First-principles data

| Crystal | Space group | Method | Magnetic moment per atom [μ_B/atom] |
|---|---|---|---|
| Th₂YAs₂Se | Immm | r2SCAN+rVV10 | 0.00 |